Calculated properties

We ran r²SCAN on Ag2F6Ru in P4/mnc and found that its computed band gap is 0.68 eV.
We ran r2SCAN with HSE06 band edges on Ge on As's site in As2O5 in P212121 (site 4a at 0.12 0.65 0.9) and found that its transition level above valence band (0/-1) is 1.54 eV and its transition level below conduction band (0/-1) is 2.23 eV.
When AgSnSb in F-43m is calculated with HSE, the computed band gap is 0.00 eV.
We ran r²SCAN on Ca2TaN3 in Cmc21 and found that its field gradient Vzz (Ca) is -0.39 ×10²¹ V/m², its field gradient's asymmetry (Ca) is 0.66, its quadrupole coupling size (Ca) is 0.382 MHz, its highest NQR line (Ca) is 0.078 MHz, its field gradient Vzz (Ta) is 28.7 ×10²¹ V/m² and its field gradient's asymmetry (Ta) is 0.23.
When Ca(HF2)F in Cmce is calculated with HSE, the computed least direct gap is 9.89 eV and the computed band gap with spin-orbit coupling is 9.89 eV.
When BiHf2 in C2/m is calculated with r²SCAN, the resistivity times mean free path along worst axis is 38.9 ×10⁻¹⁶ Ω m².
When La2Pt3Zn3 in Amm2 is calculated with MACE-MPA-0 (machine-learned potential), the energy of formation is -0.70 eV per atom.
We ran r2SCAN+rVV10 on CuAs7PS7Cl in P21/c and found that its energy of formation is -0.24 eV per atom.
We ran r2SCAN+rVV10 on Ba4Rh in Cmce and found that its resistivity times mean free path along worst axis is 54.2 ×10⁻¹⁶ Ω m² and its spin polarisation of current is -14 %.
When Cl3OPt in P2/c is calculated with r2SCAN+rVV10, the electrons per atom (filled shells, Pt 5d) is 8.0, the band centre from the valence band top (filled shells, Pt 5d) is -4.00 eV, the electrons per atom (filled shells, O 2p) is 4.1, the band centre from the valence band top (filled shells, O 2p) is -4.61 eV, the electrons per atom (filled shells, Cl 3p) is 5.2 and the band centre from the valence band top (filled shells, Cl 3p) is -3.06 eV.
We ran r²SCAN on the (21-30) surface of ScMgIn in P63/mmc and found that its surface energy is 1.11 J/m².
When the Ca-N pair (Ca_Al–N_O) in alpha-Al2O3 in R-3c is calculated with HSE (remark: Ca_Al–N_O(+5) may not be converged; shallow levels aren't counted), the highest stable charge is 5 e.